First-principles data

When NiO4Pt (space group Cmmm, orthorhombic) is calculated with r2SCAN+U, the ωp is 0.78 eV, the Fermi-surface rms average of vF is 2.59 ×10⁵ m/s, the ρ0λ product is 229 ×10⁻¹⁶ Ω m², the smallest intraband plasma frequency is 0.35 eV, the largest principal value of ωp is 0.99 eV and the figure of merit ρλ along the optimal transport axis is 147 ×10⁻¹⁶ Ω m².

We ran DFT-r2SCAN on CaSnTeO6 (space group P312) and found that its Kurtz–Perry effective second-harmonic generation coefficient dKP is 0.34 pm/V, its max. d_SHG (all polarizations parallel) is 0.49 pm/V and its Miller's rule coefficient Δ is 0.026 pm/V.

We ran DFT-PBEsol on MnIr4Al5 (space group P4/mmm) (on the lattice of MnCo4Al5) and found that its ⟨dNN⟩ is 2.444 angstrom and its Ir-site bond length averaged over the 8 nearest neighbours is 2.483 angstrom.

We ran DFT-r2SCAN on glassy Si0.6Mg0.4O1.6 (remark: a learned potential made the glass) and found that its energy of formation (E_form) is -2.919 eV atom⁻¹.

We ran DFT-PBEsol on interstitial O in Pt3Sb4Sn2 (space group Pm, monoclinic) and found that its binding energy of an extra oxygen atom to the host lattice is 0.92 eV, its ΔV on adding one O atom is 8.6 Å³ and its net cell magnetic moment change ΔM for one added O atom is 0.00 μ_B.

When RaSr2Y6O12 (space group P-6) is calculated with DFT-r2SCAN, the electric field gradient Vzz at Ra is 61.1 ×10²¹ V/m² and the asymmetry parameter η of the Ra EFG tensor is 0.00.

We ran r2SCAN+rVV10 on As2Mg2Sr (space group P-3m1, trigonal) and found that its elastic modulus c11 is 108 GPa, its elastic modulus c12 is 31.0 GPa, its elastic modulus c13 is 26.7 GPa, its elastic modulus c33 is 97.6 GPa, its elastic modulus c44 is 45.0 GPa and its elastic modulus c14 is 4.5 GPa.

When Ag2InZn (space group P4/mmm, tetragonal) is calculated with DFT-r2SCAN, the shear modulus μ is 18.3 GPa, the Young's modulus of elasticity is 51.1 GPa, the Poisson's coefficient ν is 0.40, the mass per unit volume is 9.22 g/cm3, the incompressibility K is 81.3 GPa and the universal elastic anisotropy (AU) is 4.9.

When a random alloy of Al0.933Sc0.067N (space group P63mc) is calculated with DFT-HSE06, the calculated energy gap including spin-orbit interaction is 5.49 eV.

We ran DFT-r2SCAN on AgNb2O6 (space group Immm, orthorhombic) and found that its mass per unit volume is 5.67 g/cm3, its signed distance to the hull of all other phases (positive above) is 57 meV/atom and its E_coh is 5.87 eV atom⁻¹.

When substitutional Cl on the O site adjacent to substitutional Li on the Ga site in β-Ga2O3 (space group C2/m, monoclinic) is calculated with PBE0, the charge-state transition level (+1/0) referenced to the VBM is 1.42 eV and the charge-state transition level (0/-1) referenced to the VBM is 1.70 eV.

When wolframite-type O4ScTa (space group P2/c, monoclinic) (-0.75% (010) biaxial strain) is calculated with DFT-HSE06, the unit-cell parameter a is 4.765 angstrom, the b-axis lattice constant is 5.728 angstrom, the unit cell dimension c is 5.071 angstrom, the mass per unit volume is 6.959 g/cm3, the ⟨dNN⟩ is 1.946 angstrom and the minimum distance from Sc to its nearest neighbors is 2.074 angstrom.

When Zn3N2 (space group Fmmm) (-3.6% uniaxial strain along [001]) is calculated with DFT-r2SCAN, the V/N is 11 A^3/atom.

We ran DFT-r2SCAN on Pr2ZrS5 (space group Pnma) and found that its shear modulus μ is 42.4 GPa, its Young's modulus of elasticity is 109 GPa, its Poisson's coefficient ν is 0.28, its mass per unit volume is 5.05 g/cm3, its incompressibility K is 79.2 GPa and its universal elastic anisotropy (AU) is 0.43.

We ran r2SCAN+rVV10 with HSE06 band edges on cubic LaP(100) with a tetragonal PbTiO3(210) overlayer and found that its VBO (PbTiO3 − LaP) is -2.08 eV and its CBO (PbTiO3 − LaP) is 0.71 eV.

When the (111) half-Heusler BiCoZr surface (top layer Zr, then Co, from the bulk band edges) is calculated with DFT-r2SCAN, the surface ionization potential is 3.7 eV.

When ordered In0.2Ga0.6Al0.2 (space group C2/m, monoclinic) is calculated with DFT-r2SCAN, the mean In Bader volume is 24.5 Å³, the mean Ga Bader volume is 20.7 Å³ and the mean Al Bader volume is 14.3 Å³.

We ran HISS on Al2As3B2N (space group C2, monoclinic) and found that its conduction-band effective mass is 0.28 m_e.

We ran DFT-r2SCAN on CuRuZr3 (space group Cmcm, orthorhombic) and found that its CIE 1976 lightness is 80, its CIELAB a* (+ red, − green) is 1, its b* is 4 and its C*ab is 4.

When AgAl2SbSe2 (space group I-4m2, tetragonal) is calculated with DFT-HSE06, the calculated minimum direct band gap is 1.08 eV.

We ran DFT-r2SCAN on Al2Cr3V (space group P4mm, tetragonal) and found that its intensity reflection coefficient at 450 nm is 52 %, its intensity reflection coefficient at 550 nm is 51 %, its intensity reflection coefficient at 633 nm is 50 % and its intensity reflection coefficient at 650 nm is 51 %.

We ran DFT (LDA) on FeB-type TiSi (space group Pnma) and found that its V/N is 14 A^3/atom.

When Cl2N2Pb (space group C2/m, monoclinic) is calculated with r2SCAN+rVV10, the Bader partial charge averaged over Pb sites is 1.34 e, the Bader partial charge averaged over N sites is -0.01 e and the Bader partial charge averaged over Cl sites is -0.66 e.

When Cs4LiNp3O12 (space group I4/mmm, tetragonal) is calculated with r2SCAN+U, the convex hull distance ΔE_hull is 53 meV/atom and the mass per unit volume is 6.99 g/cm3.

When AsO5U (space group C2/c, monoclinic) is calculated with DFT-HSE06, the calculated minimum direct band gap is 3.75 eV.

When Al2B2Ru3 (space group Cmmm, orthorhombic) is calculated with DFT-r2SCAN, the Fermi-level density of states is 0.35 per eV per atom.

When C11H12OS2 (space group P-1, triclinic) is calculated with r2SCAN+rVV10, the V/N is 10 A^3/atom.

We ran DFT-r2SCAN on Al2O9SnSr3 (space group P-3m1, trigonal) and found that its DOS(EF) (with SOC) is 0.39 per eV per atom.

We ran r2SCAN+rVV10 with HSE06 band edges on P-3m1 MgBr2(0001) on P21/c LaVO4(010) and found that its VBO (MgBr2 − LaVO4) is 0.0987 eV and its CBO (MgBr2 − LaVO4) is 0.440 eV.

We ran DFT-r2SCAN on Ho5Tl3 (space group I4/mcm, tetragonal) and found that its 400–700 nm absorption cross section per volume of a sphere in water in the small-particle limit is 22 μm²/μm³ and its 700–1350 nm absorption cross section per volume of a sphere in water in the small-particle limit is 5.5 μm²/μm³.

We ran DFT-r2SCAN on IrMn5 (space group Cmmm, orthorhombic) and found that its ωp is 3.28 eV, its Fermi-surface rms average of vF is 3.86 ×10⁵ m/s, its ρ0λ product is 19.1 ×10⁻¹⁶ Ω m², its smallest intraband plasma frequency is 2.21 eV, its largest principal value of ωp is 3.96 eV and its figure of merit ρλ along the optimal transport axis is 13.6 ×10⁻¹⁶ Ω m².

We ran DFT-r2SCAN on Ge15Se8TaTe8 (space group P1, triclinic) and found that its net magnetization is 0.0 μ_B/atom.